Computed values

compound & space group & case & functional & photodetector bandwidth [GHz] & quantum efficiency η at λ = 570 nm [%] & bandwidth-efficiency product [GHz] & J_sat [A/cm²] \\
\hline
Ga6Se7 & P21/m, monoclinic & wavelength: 570, thickness: 1500, diameter: 20, bias: 2, gap: HSE06, bands: hse06 & a photodiode's simulation (drift-diffusion, with HSE06's gap and carriers and r2SCAN's spectrum) & 2.02 & 99 & 2.01 & 304.1 \\